Computed values

formula  space group  theory  result
Nb2AuC  R-3m  MACE-MPA-0 (machine-learned potential)  unit cell volume (hexagonal axes) 182.2 Å³; number of atoms in the cell 12
monoclinic Na5InO4  C2/m, monoclinic  WC  unit cell volume (Z = 2) 315.8 Å³
orthorhombic CdPbP14  Pnma, orthorhombic  r²SCAN  unit cell volume (Z = 4) 1452 Å³
trigonal CaTi2N3  P-3m1, trigonal  r²SCAN  unit cell volume 129.1 Å³; number of formula units Z 2